compound; space group; theory; remark; result
Ti2MoCr; Fm-3m; DFT-PBEsol; not the ground state; "unit-cell volume 234.0 Å³; number of atoms in the cell 16"
YFeN2; Pnma; DFT-r2SCAN; -; "unit-cell volume (Z = 4) 195.0 Å³; volume per atom 12.19 Å³"
hcp Cu; -; CHGNet 0.3.0 (machine-learned potential); -; "unit-cell volume 23.62 Å³; number of atoms in the cell 2"
Cd2BeZnS3Se; Pm; mBEEF; -; unit-cell volume (Z = 1) 175.2 Å³
Zn5SeTe4; I-4m2; DFT-PBEsol; -; "unit-cell volume 534.8 Å³; number of formula units Z 2"
SrCdYTaO6; F-43m; SCAN+rVV10; -; "unit-cell volume (40 atoms) 552.5 Å³; volume per atom 13.81 Å³"
K3Ag3Sb2; R-3m; r²SCAN+rVV10; -; "unit-cell volume (hexagonal axes) 722.6 Å³; number of formula units Z 3"
H4B2O4; P2_1/c; PBE+D3; -; "unit-cell volume (40 atoms) 365.2 Å³; volume per atom 9.130 Å³"
TaNbN; P4/nmm; DFT-PBEsol; -; "unit-cell volume 77.51 Å³; number of formula units Z 2"
Sr9Rh2Ag4; P-1; DFT-r2SCAN; -; unit-cell volume (15 atoms) 497.2 Å³
GdNiAl; P-62m; DFT-r2SCAN; -; "unit-cell volume 164.6 Å³; number of atoms in the cell 9; volume per atom 18.29 Å³"
BeAg2SiTe4; I-42m; DFT-HSE06; -; "unit-cell volume 451.5 Å³; number of formula units Z 2; volume per atom 28.22 Å³"
NbRh5In4; P4/mmm; DFT-r2SCAN; -; "unit-cell volume 163.2 Å³; number of formula units Z 1; volume per atom 16.32 Å³"
CuAu-ordered GaAlAs2; P-4m2; DFT (LDA); -; "unit-cell volume 89.43 Å³; number of formula units Z 1"
LaSrAlTiO6; F-43m; SevenNet-0 (machine-learned potential); -; "unit-cell volume 465.7 Å³; number of atoms in the cell 40"
NiSbTe; P2_13; DFT-r2SCAN; -; "unit-cell volume 255.1 Å³; number of atoms in the cell 12"
Cd2Zn2S3Te; P3m1; DFT-PBEsol; -; "unit-cell volume 190.7 Å³; number of formula units Z 1"
Gd16MnSi7O40; P1; DFT-r2SCAN; -; "unit-cell volume 834.6 Å³; number of atoms in the cell 64"
WMoN2; P-3m1; MACE-MPA-0 (machine-learned potential); -; "unit-cell volume (4 atoms) 39.82 Å³; volume per atom 9.955 Å³"
InGaSe2; P-6m2; HSE06+D3; -; "unit-cell volume 206.5 Å³; number of formula units Z 2; volume per atom 25.81 Å³"
zincblende HgSe; F-43m; PET-MAD-S 1.6+D3(BJ) (machine-learned potential); -; "unit-cell volume 234.3 Å³; number of formula units Z 4"
Mg2Sn3S3Se2; R-3m; SOGGA; -; "unit-cell volume (hexagonal axes, Z = 3) 666.4 Å³; volume per atom 22.21 Å³"
Li2TiF6; P-31m; r²SCAN+D3(BJ); -; unit-cell volume (Z = 1) 89.05 Å³
SrP2; P2_1/c; PET-OMat-S (machine-learned potential); -; "unit-cell volume 445.7 Å³; number of atoms in the cell 18; volume per atom 24.76 Å³"